First-principles data

Na2MgBr4 [Cmmm] / r²SCAN+rVV10 / c-axis hole effective mass: 0.81 mₑ / mh* (∥ b): 6.1 mₑ / mh* (∥ a): 12 mₑ
NaAsP2O8 [C2/m, no. 12] / r²SCAN / effective mass of holes in a direction inclined at 17° to [10−1]: 1.3 mₑ / mh* (∥ b): 1.5 mₑ / effective mass of holes in a direction inclined at 13° to [101]: 12 mₑ
CsTl2TaO4 [Imm2, no. 44] / r²SCAN / mh* (∥ b): 0.92 mₑ / mh* (∥ a): 3.3 mₑ / c-axis hole effective mass: 5.6 mₑ
Tl2PbGeS4 [P21/c] / r²SCAN+rVV10 / hole band mass in a direction inclined at 12° to [001]: 1.2 mₑ / mh* (∥ b): 1.4 mₑ / hole effective mass at 12° from the a* axis: 2.6 mₑ